First-principles data

a fit to the RPA's screening (on r2SCAN's bands) predicts that Ba2ZnN2 (space group I4/mmm) has a reciprocal screening length of 1.25 Å⁻¹.